First-principles data

As measured, SiC (6H) has a band gap of 3.02 eV (below 5 K). According to r²SCAN, 51R-SiC in R3m has a r²SCAN energy gap without spin-orbit interaction of 2.41 eV.